DFT results

BaAmF5 (C2/c, No. 15); r²SCAN; cohesive energy: 5.35 eV/atom; density: 7.02 g/cm³; formation energy with spin-orbit coupling: -4.120 eV/atom
ordered Ba0.5Sr0.5Al (Cmcm, No. 63); r²SCAN+rVV10; cohesive energy: 3.15 eV/atom; density: 2.93 g/cm³
NaCaAsO4 (I-4, No. 82); AFQMC; cohesive energy: 4.576 eV/atom
BaP (P-6m2, No. 187); AFQMC; cohesive energy: 3.817 eV/atom
BaSr2 (I4/mmm, No. 139); r²SCAN; cohesive energy: 1.86 eV/atom; density: 2.88 g/cm³
NpI5 (P-1); r²SCAN+rVV10; cohesive energy: 2.83 eV/atom; density: 5.41 g/cm³; formation energy with spin-orbit coupling: -0.803 eV/atom
Ba6Ag2P (P21/c, No. 14); r²SCAN; cohesive energy: 2.79 eV/atom; density: 4.13 g/cm³
CuThI (P-3m1, No. 164); r²SCAN+rVV10; cohesive energy: 4.71 eV/atom; density: 7.95 g/cm³; formation energy with spin-orbit coupling: -0.732 eV/atom
Y7AsP5 (Cmcm, No. 63); r²SCAN; cohesive energy: 5.46 eV/atom; density: 4.55 g/cm³
CeTe3 (Cmcm, No. 63); r²SCAN+rVV10; cohesive energy: 4.11 eV/atom; density: 6.93 g/cm³; formation energy with spin-orbit coupling: -1.146 eV/atom
Sr4AuO6 (R-3c, No. 167); r²SCAN; cohesive energy: 4.74 eV/atom; density: 6.37 g/cm³; formation energy with spin-orbit coupling: -2.236 eV/atom
CsBeNpTe3 (P21/m, No. 11); r²SCAN+rVV10; cohesive energy: 3.90 eV/atom; density: 5.68 g/cm³; formation energy with spin-orbit coupling: -0.983 eV/atom
Sr5Mg (C2/m); r²SCAN; cohesive energy: 1.77 eV/atom; density: 2.53 g/cm³
MgAs2O6 (P-31m); AFQMC; cohesive energy: 4.537 eV/atom
Ca3Ge (P21/m, No. 11); r²SCAN; cohesive energy: 2.97 eV/atom; density: 2.40 g/cm³
BaSr3Ca9 (Cc, No. 9); r²SCAN; cohesive energy: 1.95 eV/atom; density: 2.02 g/cm³